First-principles data

- Sc5Pd4Ag (P4/mmm): DFT (r2SCAN) scandium 3d density of states at the Fermi energy per eV per scandium atom 0.76, palladium 4d density of states at the Fermi energy per eV per palladium atom 0.21, silver 4d density of states at the Fermi energy per eV per silver atom 0.063
- K₂HgN₂O₆ (C2/m): r²SCAN shifted to the HSE06 gap real part of the refractive index for E ∥ c at 589 nm 1.50, index of refraction for 589 nm light polarized perpendicular to the bc-plane 1.70, n_b(589 nm) 1.74
- Ga₃Ir₄ScY₂ (P-4m2): DFT (r2SCAN) yttrium 4d density of states at the Fermi energy per eV per yttrium atom 0.54, scandium 3d density of states at the Fermi energy per eV per scandium atom 0.63, iridium 5d density of states at the Fermi energy per eV per iridium atom 0.37, gallium 4s density of states at the Fermi energy per eV per gallium atom 0.055, gallium 4p density of states at the Fermi energy per eV per gallium atom 0.41
- TiN (100)/Ga₄GeO₈ (001), coincidence cell 2: r²SCAN+rVV10 with HSE06 band edges (remark: this method failed a lab check: a barrier's change between two metals on one substrate) φ_Bn -0.188 eV, φ_Bp 4.44 eV